DFT results

Q: What does r2SCAN+SOC give for an Al atom occupying a Si lattice site ($\mathrm{Al_{Si}}$) in NiTaSi (R$\bar{3}$m, no. 166) (substitution level 1/8)?
A: The substitution energy E$_{sub}$ is 0.14 eV.

Task: estimate the PET-MAD-S 1.6 (machine-learned potential) result for Sb substituting for Si in Co3Si2 (P-3m1) (1 in 12).
Answer: substitution energy E$_{sub}$ 2.86 eV

Task: estimate the SevenNet-l3i5 (machine-learned potential) result for a Sn atom occupying a Ge lattice site ($\mathrm{Sn_{Ge}}$) in Sr$_{3}$GeN$_{3}$ (R$\bar{3}$, no. 148) (substitution level 1/6).
Answer: substitution energy E$_{sub}$ 0.93 eV

Task: estimate the optB88-vdW result for a Ti atom occupying an Y lattice site ($\mathrm{Ti_{Y}}$) (next to 12 Si) in PtY$_{2}$Si$_{3}$ (P6/mmm, no. 191) (substitution level 1/8) (remark: doubtful: it includes the strain energy of another functional's geometry).
Answer: substitution energy E$_{sub}$ 2.22 eV

Q: What does DFT-PBEsol give for a Ni atom occupying an Ir lattice site ($\mathrm{Ni_{Ir}}$) in Co$_{3}$Ir$_{4}$Fe (C2/m, no. 12) (substitution level 1/16) (remark: doubtful: it relaxed to a cell whose proportions differ from the given one's by over 8%)?
A: The substitution energy E$_{sub}$ is 0.14 eV.

Task: estimate the DFT-PBEsol result for a Sb atom occupying an As lattice site ($\mathrm{Sb_{As}}$) in NiPt$_{5}$As (Pmmm, no. 47) (substitution level 1/4).
Answer: substitution energy E$_{sub}$ 0.09 eV

Task: estimate the r2SCAN+rVV10+SOC result for a Te atom occupying a S lattice site ($\mathrm{Te_{S}}$) in indium(II) sulfide (InS) (Pnnm, no. 58) (substitution level 1/16).
Answer: substitution energy E$_{sub}$ 1.07 eV

Q: What does TM give for Zr substituting for Ti in Ti2WAl (Fm-3m) (1 in 16) (remark: doubtful: it includes the strain energy of another functional's geometry)?
A: The substitution energy E$_{sub}$ is 0.49 eV.